Ag6InBi intermetallic (P-6m2, hexagonal) was studied in r2SCAN meta-GGA, where its DOS at EF with SOC equals 0.28 per eV per atom.
francium manganese fluoride (Fr2MnF6) (Fm-3m, cubic) was studied in r2SCAN+U, where its magnetic polarization J equals 0.18 T.
Within r2SCAN+rVV10 with HSE06 band edges, Ag3PS4(100) covered by RbCl(100) is found to have a barrier height for holes going from RbCl to Ag3PS4 of -2.02 eV and a barrier height for electrons going from Ag3PS4 to RbCl of 1.98 eV.
SrCa4O5 (C2/m) (-0.8% biaxial strain in the (001) plane) was studied in r2SCAN meta-GGA, where its cell volume per atom equals 14.3 Å³/atom.